First-principles data

At the LDA level, rhombohedral RuSc4 (R-3m) (remark: doubtful: it includes the strain energy of another functional's geometry) shows a formation energy from the elements of -0.2 eV per atom.
According to HSE06, the point defect V_Te in orthorhombic ordered MgTe0.75S0.25 (Pmn2_1) (site 2a at 0 0.16 0.61) has a (2+/0) CTL above the VBM of 1.98 eV, a (2+/0) CTL below the CBM of 1.35 eV, a (0/-) CTL above the VBM of 2.99 eV and a (0/-) CTL below the CBM of 0.35 eV.
According to PET-OMat-S (machine-learned potential), tetragonal HgAgNi8Hf2 (P-4m2) (1 + 1 superlattice) has a cell volume per atom of 13 Å³ per atom.
At the r²SCAN+rVV10 level, tetragonal Ca8As5Br (I-4) shows a cell volume per atom of 25 Å³ per atom.
According to r²SCAN, tetragonal PtBe5Te6 (P4_2/mmc) has a bulk modulus K of 64 GPa.
At the r²SCAN+U+rVV10 level, monoclinic MnPbRbBr5 (C2/c) shows an electric field gradient (EFG) V_zz at rubidium nuclei of 3.95 ×10²¹ V/m², a Rb-site field-gradient asymmetry parameter of 0.22, an absolute value of the nuclear quadrupole coupling constant of rubidium of 12.8 MHz, a highest ν_NQR(Rb) of 6.43 MHz, an electric field gradient (EFG) V_zz at lead nuclei of -20.8 ×10²¹ V/m² and a Pb-site field-gradient asymmetry parameter of 0.13.
According to r²SCAN, rhombohedral FeNb3Zr2 (R-3m) has an average DOS within approximately ±0.4 eV of the Fermi level of 0.862 states/eV per atom.
According to r²SCAN+U, monoclinic TaCrO4 (P2_1/c) has a VB1–VB2 splitting in the spin channel of the VBM of 0.18 eV.